DFT results

Crystal & Method & Remark & Result \\
\hline
c-BN(110)/AlSb(110) interface & r2SCAN+rVV10 & - & work of separation 0.42 J/m²; shortest distance across 2.08 Å; interface dipole 0.31 eV \\
CoGa(110)/WSe$_2$(0001) interface & r2SCAN+rVV10 & this method failed a lab check: work of separation & work of separation 0.635 J/m² \\
Nb(110) on KTaO3(110) (cubic perovskite structure) & r2SCAN+rVV10 & this method failed a lab check: a work of adhesion's change between two substrates & work of separation 1.91 J/m²; work of adhesion (at most twice the metal's surface energy) 1.91 J/m²; contact angle 103 degrees \\
Nb(110)/Bi$_{12}$SiO$_{20}$(110) interface & r2SCAN+rVV10 & this method failed a lab check: work of separation & work of separation 3.56 J/m² \\
Cd(0001)/AlSb(111)B interface, fit 2 & r2SCAN+rVV10 & this method failed a lab check: work of separation & work of separation 0.899 J/m² \\
YCu$_5$(0001)/CaF$_2$(111) interface & r2SCAN+rVV10 & this method failed a lab check: work of separation & work of separation 0.77 J/m² \\
MgF$_2$(101)/tetragonal GeO$_2$(100) interface & r2SCAN+rVV10 & - & work of separation 1.86 J/m²; shortest distance across 1.99 Å; interface dipole -1.72 eV \\
NbB$_2$(10-11)/Bi$_2$Te$_3$(0001) interface & r2SCAN+rVV10 & this method failed a lab check: work of separation & work of separation 0.65 J/m² \\
Al(111)/SrZn$_2$P$_2$(0001) interface, fit 4 & r2SCAN+rVV10 & this method failed a lab check: work of separation & work of separation 0.989 J/m² \\
interface between Sb(0001) and Sc-terminated ScB$_2$(0001) & r2SCAN+rVV10 & - & work of separation 1.55 J/m²; contact angle 0 degrees; spacing 2.40 Å \\
interface between Ag(111) and MgWO$_4$(−111) & r2SCAN+rVV10 & this method failed a lab check: a work of adhesion's change between two substrates & work of separation 0.55 J/m²; work of adhesion (at most twice the metal's surface energy) 0.55 J/m²; contact angle 124 degrees \\
TeO$_3$(12-32)/Ag$_3$AsSe$_3$(11-20) interface & r2SCAN+rVV10 & - & work of separation 1.07 J/m²; shortest distance across 2.19 Å; interface dipole 1.83 eV \\
P-3m1 ZrSe2(0001) on P63/mmc BN(0001) & r2SCAN+rVV10 & - & work of separation 0.308 J/m²; shortest distance across 3.43 Å; interface dipole 0.239 eV \\
TaAs(101)/Cu$_2$MgSiS$_4$(110) interface & r2SCAN+rVV10 & this method failed a lab check: work of separation & work of separation 0.72 J/m² \\
HgCdTe$_2$(100) [zincblende (110)]/rhombohedral BaTiO$_3$(11-20) interface & r2SCAN+rVV10 & - & work of separation 0.49 J/m²; shortest distance across 2.29 Å; interface dipole 0.82 eV \\
interface between Na(110) and 4H-type SiC(10−10) & r2SCAN+rVV10 & this method failed its lab check & work of separation 1.41 J/m²; work of adhesion (at most twice the metal's surface energy) 0.53 J/m²; contact angle 0 degrees \\
SrZnF$_4$(001)/KMgF$_3$(100) interface & r2SCAN+rVV10 & - & work of separation 1.06 J/m²; shortest distance across 2.01 Å; interface dipole -0.540 eV \\
CsCl(110)/BaSnO$_3$(110) interface & r2SCAN+rVV10 & - & work of separation 0.842 J/m²; shortest distance across 2.90 Å; interface dipole -1.73 eV \\
CaZrO$_3$(100)/Na$_3$OCl(110) interface & r2SCAN+rVV10 & - & work of separation 0.92 J/m²; shortest distance across 1.99 Å; interface dipole 2.40 eV \\
Ru(0001) on SrO(001) (rock salt structure) & r2SCAN+rVV10 & this method failed a lab check: a work of adhesion's change between two substrates & work of separation 0.94 J/m²; work of adhesion (at most twice the metal's surface energy) 0.94 J/m²; contact angle 135 degrees \\
Sr$_2$TiO$_4$(001)/TiO$_2$(112) (I4$_1$/amd) interface & r2SCAN+rVV10 & - & work of separation 0.804 J/m²; shortest distance across 2.47 Å; interface dipole -1.34 eV \\
bcc W(110)/HfS$_2$(0001) interface & r2SCAN+rVV10 & this method failed a lab check: work of separation & work of separation 1.55 J/m² \\
ZnGeP$_2$(110)/YScO$_3$(100) interface & r2SCAN+rVV10 & - & work of separation 1.32 J/m²; shortest distance across 1.86 Å; interface dipole 1.47 eV \\
hexagonal GaN(0001)A/YOF(0001) interface & r2SCAN+rVV10 & - & work of separation 1.46 J/m²; shortest distance across 1.85 Å; interface dipole 0.272 eV \\